At the DFT-PBEsol level, BaPbZr2O6 in I4mm, tetragonal shows a volume of the unit cell of 292.3 Å³ and a number of formula units Z of 2.

At the DFT-HSE06 level, BeCu2SiS4 in I-4, tetragonal shows a volume of the conventional unit cell (Z = 2) of 268.6 Å³.

According to MACE-MPA-0 (machine-learned potential), alpha-copper indium selenide has a volume of the unit cell of 406.9 Å³ and a number of formula units Z of 4.

According to DFT-r2SCAN, ordered AlAs0.0625P0.9375 in P2/m, monoclinic has a volume of the conventional unit cell of 1330 Å³ and a number of atoms in the cell of 64.

According to DFT-r2SCAN, Ni12ZnSb3 in P4/mmm has a conventional cell volume (Z = 1) of 194.7 Å³.

At the DFT (LDA) level, AlGa2As3 in P3m1, trigonal shows a cell volume V (6 atoms) of 134.1 Å³.

At the PET-OMat-S (machine-learned potential) level, In6GaNAs6 in R3m, rhombohedral shows a volume of the unit cell (hexagonal axes, 42 atoms) of 1141 Å³.

At the PBE0 level, K8Li8Pb7SnF48 in P312, trigonal shows a unit cell volume of 1200 Å³ and a number of atoms in the cell of 72.

At the DFT-r2SCAN level, Sr3Tl6AsP5 in Cm, monoclinic shows a unit-cell volume of 849.3 Å³, a number of atoms in the cell of 30 and a volume per atom of 28.31 Å³.

At the DFT-r2SCAN level, NaPd3Ge2 in Imma, orthorhombic shows a cell volume of 423.6 Å³ and a number of atoms in the cell of 24.

At the DFT-PBEsol level, Sr3MgHf2Zr2Sb8 in C2/m shows a unit cell volume of 900.1 Å³ and a number of formula units Z of 2.

At the r²SCAN+D3(BJ) level, Mg3Y2Au4 in P-3m1 shows a unit cell volume of 185.1 Å³ and a number of formula units Z of 1.

According to r²SCAN+U, Sr2InMoO6 in I4/mmm has a unit cell volume of 269.2 Å³ and a number of formula units Z of 2.

According to PET-OMat-S (machine-learned potential), Cs2RbFeF6 in I4/m, tetragonal has a conventional cell volume of 412.7 Å³ and a number of atoms in the cell of 20.

At the HSEsol level, Hf2ZrC2 in R-3m, rhombohedral shows a unit cell volume (hexagonal axes, 15 atoms) of 223.2 Å³ and a volume per atom of 14.88 Å³.

At the r²SCAN+U level, RaYb2Mn2O7 in I4/mmm, tetragonal shows a cell volume (Z = 2) of 299.8 Å³.

At the DFT-PBE level, NaY2F7 in Cmc2_1, orthorhombic shows a unit cell volume of 585.2 Å³ and a number of formula units Z of 4.

According to DFT (LDA), ScMg3AlO6 in R3m, rhombohedral has a volume of the conventional unit cell (hexagonal axes) of 358.4 Å³ and a number of atoms in the cell of 33.

According to r²SCAN+rVV10, K4SrU3O12 in Im-3m, cubic has a volume of the conventional unit cell (40 atoms) of 652.0 Å³.

At the DFT-PBEsol level, Ba2Au5Ga in I4mm, tetragonal shows a conventional cell volume (16 atoms) of 416.1 Å³.

At the MACE-MPA-0 (machine-learned potential) level, Pt4Si5 in I4/mmm, tetragonal (remark: doubtful: it relaxed to a cell whose proportions differ from the given one's by over 8%) shows a unit-cell volume (Z = 2) of 263.1 Å³.

At the MACE-MPA-0 (machine-learned potential) level, LaZn2GeC in Cmcm, orthorhombic shows a unit cell volume of 356.6 Å³ and a number of atoms in the cell of 20.

According to DFT-PBEsol, Ga2NAs in P3m1, trigonal has a volume of the conventional unit cell of 132.9 Å³ and a number of formula units Z of 2.

At the DFT-PBEsol level, LaNiAs2 in P4/nmm, tetragonal shows a conventional cell volume of 157.8 Å³ and a number of formula units Z of 2.

According to PET-MAD-S 1.6 (machine-learned potential), ordered Ba0.5Ca0.5HOAt in Cm, monoclinic has a unit cell volume of 417.7 Å³ and a number of atoms in the cell of 16.

According to r²SCAN+rVV10+SOC, LuCu3P2 in P-3m1, trigonal has a cell volume V (6 atoms) of 85.46 Å³ and a volume per atom of 14.24 Å³.

At the DFT-r2SCAN level, Co2HfAl in Fm-3m shows a unit cell volume of 219.2 Å³ and a number of atoms in the cell of 16.

At the DFT-r2SCAN level, fcc copper shows a cell volume (4 atoms) of 45.88 Å³ and a volume per atom of 11.47 Å³.

According to r²SCAN+SOC, AgCu5 in P4/mmm has a unit-cell volume (Z = 1) of 74.77 Å³.

At the r²SCAN+rVV10+SOC level, AuAlSeS in Pma2, orthorhombic shows a volume of the unit cell (Z = 2) of 189.1 Å³.

According to DFT (LDA), B2AlN3 in P3m1, trigonal has a unit cell volume of 86.76 Å³ and a number of atoms in the cell of 12.

At the DFT-r2SCAN level, Y3NbN4 in Cmmm, orthorhombic shows a cell volume V (Z = 2) of 213.0 Å³.